Sn2AgAs3 (Cc, no. 9)
functional: r2SCAN+rVV10
cell volume (24 atoms): 658.3 Å³

Sn2SbCl (R-3m, no. 166)
functional: PET-OMAD-S (machine-learned potential)
volume of the conventional unit cell (hexagonal axes, Z = 3): 343.8 Å³

La2ScAlO6 (Cm)
functional: PBEsol
unit cell volume (20 atoms): 300.7 Å³

Mn4GeC2As (P-6m2, no. 187)
functional: MACE-MPA-0 (machine-learned potential)
volume of the conventional unit cell: 90.31 Å³
number of atoms in the cell: 8
volume per atom: 11.29 Å³

Li2TeO3 (P321)
functional: PBEsol
volume of the unit cell (Z = 2): 151.6 Å³

Ca4FeO5 (C2/m)
functional: r2SCAN+U
volume of the conventional unit cell: 259.8 Å³
number of atoms in the cell: 20

zirconium germanate (ZrGeO4) (I41/a, no. 88)
functional: revPBE
unit cell volume: 263.9 Å³
number of formula units Z: 4

Zn3NF3 (Pm-3m, no. 221)
functional: r²SCAN
unit-cell volume: 76.30 Å³
number of atoms in the cell: 7

FeCoNi2 (R3m)
functional: EAM (force field)
unit cell volume (hexagonal axes): 271.0 Å³
number of formula units Z: 6

Al2TaTi (Pmmm, no. 47)
functional: SevenNet-0 (machine-learned potential)
conventional cell volume (Z = 1): 65.84 Å³

MgIrAl (Fdd2)
functional: r²SCAN
conventional cell volume: 356.2 Å³
number of atoms in the cell: 24
volume per atom: 14.84 Å³

Y4Sb2Te3 (P-43m, no. 215)
functional: PET-OMat-S (machine-learned potential)
volume of the unit cell: 370.3 Å³
number of formula units Z: 1
volume per atom: 41.15 Å³

Ga3AlAs4 (P-4m2)
functional: r2SCAN+D3(BJ)
unit cell volume: 179.8 Å³
number of formula units Z: 1

Al3Sr5F19 (I4/m, no. 87)
functional: r²SCAN
conventional cell volume: 1412 Å³
number of atoms in the cell: 108

In3NAsSb (Cm, no. 8)
functional: MS1
volume of the unit cell (12 atoms): 311.2 Å³

PdWSi (F-43m, no. 216)
functional: PET-OMat-S (machine-learned potential)
unit-cell volume: 205.9 Å³
number of formula units Z: 4

In4ZnP4Se (R3m, no. 160)
functional: r²SCAN
cell volume V (hexagonal axes): 757.9 Å³
number of atoms in the cell: 30
volume per atom: 25.26 Å³

LuLaSe3 (Pnma, no. 62)
functional: r2SCAN+D3(BJ)-ATM
cell volume (20 atoms): 542.6 Å³
volume per atom: 27.13 Å³

magnesium silicon nitride (MgSiN2) (R-3m, no. 166)
functional: MACE-MPA-0+D3(BJ) (machine-learned potential)
volume of the unit cell (hexagonal axes, Z = 3): 100.4 Å³
volume per atom: 8.363 Å³

ScRbC2O6 (R-3, no. 148)
functional: MACE-MPA-0 (machine-learned potential)
unit cell volume (hexagonal axes, Z = 3): 427.7 Å³

Lu3MgO (Pm-3m, no. 221)
functional: MACE-MPA-0 (machine-learned potential)
volume of the conventional unit cell: 107.5 Å³
number of atoms in the cell: 5

Ru3HfSc2Si3 (Amm2, no. 38)
functional: PBEsol
unit cell volume: 272.6 Å³
number of formula units Z: 2
volume per atom: 15.14 Å³

K4AuHCl2 (P2/m)
functional: PBEsol
unit cell volume: 244.2 Å³
number of atoms in the cell: 8

Pd4MnZr3 (P4/mmm, no. 123)
functional: r²SCAN
conventional cell volume: 135.6 Å³
number of formula units Z: 1

h-scandium nitride (P63/mmc, no. 194)
functional: RPBE
conventional cell volume (4 atoms): 55.45 Å³

RhTlLi2O4 (P2/m, no. 10)
functional: r²SCAN
unit cell volume: 85.47 Å³
number of formula units Z: 1

Ag2RbSbS4 (I-42m, no. 121)
functional: r2SCAN+rVV10
volume of the conventional unit cell (Z = 2): 405.4 Å³

TiMnCuBe3 (P63mc)
functional: r²SCAN
cell volume V: 128.5 Å³
number of atoms in the cell: 12

Ca3BaO4 (Cmmm, no. 65)
functional: MACE-MPA-0 (machine-learned potential)
volume of the conventional unit cell: 257.6 Å³
number of formula units Z: 2
volume per atom: 16.10 Å³

infinite-layer CuSrO2 (P4/mmm, no. 123)
functional: LDA
unit cell volume: 50.14 Å³
number of atoms in the cell: 4

lithium scandium tetrafluoride (LiScF4) (R-3m, no. 166)
functional: r²SCAN
unit-cell volume (hexagonal axes, Z = 3): 198.0 Å³

PtCu3 (Pm-3m)
functional: PBEsol
unit cell volume (Z = 1): 49.43 Å³